- Au3Pt3Te8 (#166): r2SCAN+rVV10 Drude plasma energy ħΩ_p 2.57 eV, Fermi-surface rms average of v_F 3.92 ×10⁵ m/s, ρλ 32.3 ×10⁻¹⁶ Ω m², smallest principal plasma frequency 2.53 eV, Drude plasma energy (maximum over directions) 2.64 eV, resistivity–mean free path product along the best axis 31.3 ×10⁻¹⁶ Ω m²
- Hf2NiAu3 (P4mm): r2SCAN meta-GGA Drude plasma energy ħΩ_p 3.50 eV, Fermi-surface rms average of v_F 6.10 ×10⁵ m/s, ρλ 25.0 ×10⁻¹⁶ Ω m², smallest principal plasma frequency 1.18 eV, Drude plasma energy (maximum over directions) 4.20 eV, resistivity–mean free path product along the best axis 17.4 ×10⁻¹⁶ Ω m²
- Ba12RhAu5 (C2/m): r2SCAN+rVV10 Drude plasma energy ħΩ_p 1.79 eV, Fermi-surface rms average of v_F 2.85 ×10⁵ m/s, ρλ 49.0 ×10⁻¹⁶ Ω m², smallest principal plasma frequency 1.56 eV, Drude plasma energy (maximum over directions) 2.15 eV, resistivity–mean free path product along the best axis 34.1 ×10⁻¹⁶ Ω m²
- AgLa3Ni (#12): r2SCAN meta-GGA Drude plasma energy ħΩ_p 2.21 eV, Fermi-surface rms average of v_F 2.24 ×10⁵ m/s, ρλ 24.4 ×10⁻¹⁶ Ω m², smallest principal plasma frequency 1.94 eV, Drude plasma energy (maximum over directions) 2.61 eV, resistivity–mean free path product along the best axis 18.1 ×10⁻¹⁶ Ω m²
- Ti3Ni2Pt (P2/m): r2SCAN meta-GGA Drude plasma energy ħΩ_p 3.41 eV, Fermi-surface rms average of v_F 2.79 ×10⁵ m/s, ρλ 12.6 ×10⁻¹⁶ Ω m², smallest principal plasma frequency 2.29 eV, Drude plasma energy (maximum over directions) 4.23 eV, resistivity–mean free path product along the best axis 8.48 ×10⁻¹⁶ Ω m²
- Al2GePt8 (#12): r2SCAN meta-GGA Drude plasma energy ħΩ_p 3.59 eV, Fermi-surface rms average of v_F 4.56 ×10⁵ m/s, ρλ 19.0 ×10⁻¹⁶ Ω m², smallest principal plasma frequency 2.92 eV, Drude plasma energy (maximum over directions) 3.89 eV, resistivity–mean free path product along the best axis 16.0 ×10⁻¹⁶ Ω m²
- IrLaSb (#189): r2SCAN meta-GGA Drude plasma energy ħΩ_p 2.03 eV, Fermi-surface rms average of v_F 2.17 ×10⁵ m/s, ρλ 31.9 ×10⁻¹⁶ Ω m², smallest principal plasma frequency 1.72 eV, Drude plasma energy (maximum over directions) 2.54 eV, resistivity–mean free path product along the best axis 21.7 ×10⁻¹⁶ Ω m²
- InMg8Zn2 (#12): r2SCAN meta-GGA Drude plasma energy ħΩ_p 5.59 eV, Fermi-surface rms average of v_F 8.08 ×10⁵ m/s, ρλ 13.8 ×10⁻¹⁶ Ω m², smallest principal plasma frequency 5.35 eV, Drude plasma energy (maximum over directions) 6.00 eV, resistivity–mean free path product along the best axis 12.3 ×10⁻¹⁶ Ω m²